DFT results

CrRu2Ge (space group P4/mmm, no. 123); r2SCAN; small-sphere absorption in water over the 400–700 nm range 9.3 μm²/μm³; small-sphere absorption in water over the 700–1350 nm range 2.5 μm²/μm³
WTl4F7 (space group C2/m, no. 12); r2SCAN+U; abs(m_spin) on W (SOC) 1.47 Bohr magnetons
Bi3Ca5O12 (space group P-62m, no. 189), (0001)-oriented surface, outermost layer BiO2 (out of Bi3O6), subsurface Ca5O6 and, on the other side, outermost layer Bi2O4 (out of Bi3O6), subsurface Ca5O6; r2SCAN; average surface energy of the two slab faces 0.99 J/m2; mean direction-averaged surface stress (tensile positive) 0.7 N/m
Al2LuLaO6 (space group P4/mmm, no. 123); r2SCAN; enthalpy of formation -3.6 eV/atom
V3SnS6 (space group P6322, no. 182); HSE06; maximum absolute local magnetic moment on V (atomic-sphere integration) 1.24 Bohr magnetons
Al3Mo3NbTi (space group Pmm2, no. 25); PET-OMat-S (machine-learned potential); enthalpy of formation -0.2 eV/atom
BaIr2GaB (space group I4mm); r2SCAN; enthalpy of formation -0.6 eV/atom
Cd2RbBO3BrCl (space group R3, no. 146); HSE06; calculated Eg^dir 4.718 eV
BS (space group R3m); r2SCAN+rVV10; B 2p orbital occupancy per atom 2.4; S 3p orbital occupancy per atom 4.1; centre of gravity of the occupied S 3p states with respect to the top of the valence band -4.81 eV
Sn2PaK3S6 (space group C2/m, no. 12), Pa antisite on the Sn site; r2SCAN+rVV10 with HSE06 band edges (remark: further charges may be stable); number of singly occupied orbitals in the +3 charge state 0.00; number of singly occupied orbitals in the +2 charge state 1; number of singly occupied orbitals in the 0 charge state 3
ReFeF7 (space group P-1, no. 2); r2SCAN+U+rVV10; calculated energy band gap 1.7 eV
Cd2Sn2AsP3 (space group C2), temperature: 300, mass of: Sn, mass: 72.6; Boltzmann equation in r2SCAN, with Sn's mass set to 72.6; Tr(κph)/3 at T = 300 K from the phonon Boltzmann equation at the r2SCAN level, with one atomic species assigned a different mass 9.74 W/m·K; lattice thermal conductivity along the most conductive direction at 300 K (BTE, r2SCAN, atomic mass of one element changed) 10.45 W/m·K; r2SCAN BTE phonon thermal conductivity κph in the direction of poorest heat conduction at 300 K, with one element assigned a different mass 9.11 W/m·K; ratio of maximum to minimum directional lattice thermal conductivity at 300 K from the Boltzmann transport equation with r2SCAN and an altered atomic mass for one element 1.15; orientationally averaged lattice thermal conductivity κl at 300 K with monoisotopic elements and mass substitution on one species (Peierls–Boltzmann equation, r2SCAN) 9.94 W/m·K; mean fractional linewidth ⟨Γ/ω⟩ at T = 300 K from the phonon BTE (r2SCAN, one element assigned a different mass) 0.84 %